Calculated properties

formula & space group & theory & CIELAB lightness & CIELAB a* (+ red, − green) & b* & C*ab \\
\hline
B2 PtHf & - & r2SCAN & 84 & -10 & 32 & 33 \\
Ag₈Ca₁₉N₇ & Fm3̄m, #225 & r2SCAN & 73 & 4 & 14 & 14 \\
ZnAuZr & P6̄2m, #189 & r2SCAN & 81 & -1 & 7 & 7 \\
Sn₂AuMgSr & I4̄m2, #119 & r2SCAN & 75 & -4 & 0.00 & 4 \\
YAuAl3 & Pnma & r2SCAN & 81 & 0.00 & 0.00 & 0.00 \\
SrNiGa6 & P4/mmm & r2SCAN & 78 & 3 & -3 & 5 \\
CuPd₄W & Pmmm, #47 & r2SCAN & 84 & 0.00 & 0.00 & 0.00 \\
Al₆Zn₂Ba & P4/mmm, #123 & r2SCAN & 91 & 0.00 & -1 & 1 \\
PtFe₂MnN & P4/mmm, #123 & r2SCAN & 75 & -4 & 2 & 4 \\
Ni₂HoB₂ & C2/c, #15 & r2SCAN & 76 & -2 & 6 & 6 \\
Ir₅ZrSc₄ & P4/mmm, #123 & r2SCAN & 77 & 3 & 16 & 16 \\
Zn₃Cu₂Sr₄ & C2/m, #12 & r2SCAN & 82 & 2 & 5 & 5 \\
Ni8AlAs2 & Immm & r2SCAN & 80 & -1 & 10 & 10 \\
Hf2Zr3Rh2 & C2/m & r2SCAN & 79 & -1 & 2 & 2 \\
AlIn₈Mg₂ & P4/mmm, #123 & r2SCAN & 95 & 0.00 & 0.00 & 0.00 \\
NbMoZn4 & F-43m & r2SCAN & 79 & 1 & -2 & 2 \\